DFT (PBE) gives hexagonal LaH3O3 (P6_3/m) a unit-cell volume (14 atoms) of 145.5 Å³.
DFT (r2SCAN) predicts that Ta15Ru (Pm-3m) has a unit-cell volume (Z = 1) of 284.2 Å³.
r2SCAN+D4 predicts that Au2O7Se2 (Pba2) has a unit-cell volume (Z = 2) of 319.2 Å³.
PET-OMAD-S (machine-learned potential) gives Nb8CN7 (C2/m) a unit-cell volume of 335.9 Å³, a number of atoms in the cell of 32 and a volume per atom of 10.50 Å³.